First-principles data

| compound | space group | system | theory | remark | metastable E(−3/−4) - E_VBM [eV] |
|---|---|---|---|---|---|
| ordered Hf0.5Zr0.5O2 | Pc, No. 7 | tungsten-on-hafnium substitution adjacent to a lanthanum-on-hafnium substitution (W_Hf–La_Hf), alloy with ordered site occupancy | r²SCAN | some electrons of La_Hf–W_Hf(-4) may be the host's own | 4.17 |